DFT results

Calculations on the Fe7Mn2Si3(010) surface [P-1] with RPBE yield a non-dissociative N2 adsorption energy with the RPBE functional of -0.46 eV.
Calculations on the Sn2Zr(11-21) surface [P6222] with RPBE yield a non-dissociative N2 adsorption energy with the RPBE functional of -0.69 eV.
Calculations on the Co3Si(010) surface [Cmmm] with RPBE yield a non-dissociative N2 adsorption energy with the RPBE functional of -0.24 eV.